First-principles data

r2SCAN+rVV10 predicts that TiOS [P2₁3, No. 198] has a net magnetic moment per f.u. of 0.00 Bohr magnetons.
BLYP predicts that Co₃Cr [R3̄m, No. 166] (remark: another spin order may be lower) has a net magnetic moment per f.u. of 3.83 Bohr magnetons.